Computed values

| formula | space group | theory | calculated E$_{g}$^dir − E$_{g}$ (TASK) [eV] |
|---|---|---|---|
| HgPt$_{2}$Se$_{2}$S$_{2}$ | No. 10 | TASK | 0.29 |